DFT results

orthorhombic Ba5AlRu2O11 in Pnma, no. 62, Ru-99 Mossbauer data; r²SCAN; mean IS (vs. metallic Ru): -0.11 mm/s
orthorhombic Ru5RhGa6 in Immm, no. 71, Ru-99 Mossbauer data; r²SCAN; mean IS (vs. metallic Ru): -0.60 mm/s